Simulation summary

Task: estimate the r2SCAN+rVV10 result for Bi1 Br6 Cs1 Na2 (space group R3, rhombohedral).
Answer: me* 3.30 m_e

Q: What does r2SCAN+rVV10 give for Bi1 K3 S3 (space group P213, cubic)?
A: The n(K 3p) per atom summed over filled states is 6.0, the occupied K 3p band center relative to the valence band maximum is -12.69 eV, the n(Bi 6s) per atom summed over filled states is 1.8, the occupied Bi 6s band center relative to the valence band maximum is -9.81 eV, the n(Bi 6p) per atom summed over filled states is 2.5 and the n(S 3p) per atom summed over filled states is 5.0.

Task: estimate the r2SCAN+U result for Fe8 O16 Ti3 (space group Cmc21, orthorhombic).
Answer: enthalpy of formation -2.12 eV per atom

Task: estimate the r²SCAN result for the (11-20) surface of SrPdTeO6 (space group P312) (ending in half a plane of O over half a plane of O and O).
Answer: surface energy σ 1.61 J m⁻²